First-principles data

- Au(001) on a BaO-ended cubic perovskite-type BaZrO3(001) substrate: r2SCAN+rVV10 interface spacing 2.67 Å
- Cu(111) on a rutile-type MgF2(110) substrate: r2SCAN+rVV10 interface spacing 2.14 Å
- Nb(110) on a rhombohedral oxyfluoride-type YOF(0001) substrate: r2SCAN+rVV10 interface spacing 2.32 Å
- Cu(111) on an In2O3(11−20) (corundum type) substrate: r2SCAN+rVV10 interface spacing 1.40 Å